Pt3Ag7 (C2/m), +1.5% biaxial strain in the (001) plane / PET-OMAD-S (machine-learned potential) / average volume per atom 16.2 A^3/atom
cubic HfCuRhIn (F-43m, cubic) / SevenNet-0 (machine-learned potential) / average volume per atom 16.9 A^3/atom
orthorhombic CsCuCdS2 (Cmme, orthorhombic) / r²SCAN+rVV10 / average volume per atom 26.3 A^3/atom